{"formula": "Tb2AuAl6Si4", "sg": "R-3m, no. 166", "xc": "r2SCAN", "small-sphere absorption in water over the 400–700 nm range [μm²/μm³]": 12, "small-sphere absorption in water over the 700–1350 nm range [μm²/μm³]": 6.2}
{"formula": "Zr2Zn2In", "sg": "Cmmm, no. 65", "xc": "r2SCAN", "small-sphere absorption in water over the 400–700 nm range [μm²/μm³]": 15, "small-sphere absorption in water over the 700–1350 nm range [μm²/μm³]": 4.9}
{"formula": "La2Pd3Ga5", "sg": "Ibam", "xc": "r2SCAN", "small-sphere absorption in water over the 400–700 nm range [μm²/μm³]": 20, "small-sphere absorption in water over the 700–1350 nm range [μm²/μm³]": 5.6}
{"formula": "Ti2IrCu", "sg": "P4/mmm, no. 123", "xc": "r2SCAN", "small-sphere absorption in water over the 400–700 nm range [μm²/μm³]": 13, "small-sphere absorption in water over the 700–1350 nm range [μm²/μm³]": 5.1}